Q: What does r2SCAN meta-GGA give for ZrPd$_{3}$ on InP(100)?
A: The interfacial energy is 0.85 J/m^2.

Task: estimate the r2SCAN meta-GGA result for PtSn on GaSb(100).
Answer: interfacial energy 0.58 J/m^2

Task: estimate the r2SCAN meta-GGA result for OsO$_{2}$ on AlN(10$\bar{1}$0).
Answer: interfacial energy -0.67 J/m^2

Q: What does r2SCAN meta-GGA give for TiCo$_{2}$ on 3C-SiC(100)?
A: The interfacial energy is 1.55 J/m^2.

Task: estimate the r2SCAN meta-GGA result for NiSi2 on Si(110), with segregated Al.
Answer: interfacial energy 0.61 J/m^2

Q: What does r2SCAN meta-GGA give for ZrH on AlGaN$_{2}$(10$\bar{1}$0)?
A: The interfacial energy is -1.85 J/m^2.

Q: What does r2SCAN meta-GGA give for PdCoO2 on GaSb(110)?
A: The interfacial energy is -1.71 J/m^2.

Q: What does r2SCAN meta-GGA give for Nb2AlC on c-BN(110)?
A: The interfacial energy is 2.55 J/m^2.

Q: What does r2SCAN meta-GGA give for YSi on Si(100), with segregated S?
A: The interfacial energy is 0.44 J/m^2.

Q: What does r2SCAN meta-GGA give for MoSi$_{2}$ on Si(111), with segregated Zr?
A: The interfacial energy is 1.20 J/m^2.

Q: What does r2SCAN meta-GGA give for Cr$_{3}$Ga on AlN(0001)?
A: The interfacial energy is 2.66 J/m^2.

Task: estimate the r2SCAN meta-GGA result for Sc2Pt on 4H-SiC(000-1).
Answer: interfacial energy 1.07 J/m^2

Task: estimate the r2SCAN meta-GGA result for Ti$_{2}$N on O-terminated diamond(111).
Answer: interfacial energy -7.24 J/m^2

Task: estimate the r2SCAN meta-GGA result for Sc$_{3}$Si$_{5}$ on Si(100), with segregated Hf.
Answer: interfacial energy 0.75 J/m^2

Q: What does r2SCAN meta-GGA give for Pt on InGaAs$_{2}$(001)?
A: The interfacial energy is -0.402 J/m^2.

Task: estimate the r2SCAN meta-GGA result for CoGa3 on β-Ga2O3(001).
Answer: interfacial energy 1.05 J/m^2